DFT results

According to vdW-DF-cx, SnSc2 in P63/mmc, #194 has a unit cell volume of 132.8 Å³ and a number of formula units Z of 2.
At the PET-OMat-S (machine-learned potential) level, MoNb in Cmmm, #65 shows a unit cell volume of 67.70 Å³ and a number of atoms in the cell of 4.
According to rMS-RPBEl, HfCoZn in Cmcm has a unit cell volume of 177.6 Å³, a number of formula units Z of 4 and a volume per atom of 14.80 Å³.
At the EAM (force field) level, W3CoNiAl3 in P-62c shows a unit cell volume of 255.0 Å³ and a number of atoms in the cell of 16.
According to r²SCAN+rVV10, Zn2HgCaTe4 in I-42m, #121 has a unit cell volume of 531.7 Å³, a number of formula units Z of 2 and a volume per atom of 33.23 Å³.
According to PBEsol, KSbS2 in P21/c, #14 has a unit cell volume of 465.6 Å³ and a number of atoms in the cell of 16.
According to r²SCAN, TaDyCa2O6 in P21/c, #14 has a unit cell volume of 261.4 Å³ and a number of atoms in the cell of 20.
According to MACE-MPA-0 (machine-learned potential), Cd3CS in Pmmm, #47 (remark: doubtful: it relaxed to a cell whose proportions differ from the given one's by over 8%) has a unit cell volume of 103.4 Å³ and a number of formula units Z of 1.